Simulation summary

Li4MgMnO6 (C2, monoclinic) was studied in r²SCAN+U, where its magnetization M equals 0.1 μB per atom.

Within DFT-r2SCAN, RuPd2Pt8 (C2/m, monoclinic) is found to have a stiffness coefficient c46 of 0.1 GPa.

BaMgO2 (P3121, trigonal) was studied in DFT-r2SCAN, where its max. EO coefficient rij equals 3.64 pm/V, its (n³r)_max equals 22.6 pm/V and its largest electro-optic n³r normalised to the permittivity along the field equals 1.93 pm/V.

Within DFT-PBEsol, Ca2AuPd (P4/mmm, tetragonal) is found to have an E_f of -0.7 eV/atom.

Within r²SCAN+rVV10, C13H10N4O (P-1, triclinic) is found to have a mean Bader basin volume V_Bader of C of 8.9 Å3, a mean Bader basin volume V_Bader of H of 6.0 Å3, a mean Bader basin volume V_Bader of O of 18.9 Å3 and a mean Bader basin volume V_Bader of N of 15.8 Å3.

The (110) surface of Rb2S3 (Cmc21) (ending in Rb over S and S) was studied in r²SCAN+rVV10, where its calculated energy gap at the surface equals 1.58 eV.

Within r²SCAN+rVV10, C5H14AsF3O2P2 (P-1, triclinic) is found to have an electron density-of-states effective mass of 4.5 m0, a Nc at 300 K of 2.4e+20 per cm³, an energy difference between the first and second conduction bands of 0.03 eV, an effective mass of a hole (m*h) of 4.1 m0, a valence band DOS mass of 7.3 m0 and an effective density of states at the valence band edge at 300 K of 4.9e+20 per cm³.

Within DFT-PBEsol, an Ag atom occupying a Pd lattice site (next to 8 Pd and 4 Te) in Pd5Au2Te (C2/m, monoclinic) (1 in 20) is found to have a density of states N(E) averaged over approximately EF ± 0.4 eV of 0.600 states/eV per atom.